DFT results

We ran HSE on Ba2ZnO3 (space group Immm) and found that its cell volume V (12 atoms) is 210.2 Å³ and its volume per atom is 17.51 Å³.
When Rb2CuInF6 (space group Fm-3m) is calculated with PET-OMat-S (machine-learned potential), the unit cell volume is 666.1 Å³ and the number of formula units Z is 4.
We ran GGA-PBE on α-LaC2 and found that its volume of the conventional unit cell is 102.5 Å³, its number of formula units Z is 2 and its volume per atom is 17.08 Å³.
We ran GGA-PBEsol on KLiTa2O6 (space group R3) and found that its cell volume (hexagonal axes) is 369.4 Å³, its number of formula units Z is 3 and its volume per atom is 12.31 Å³.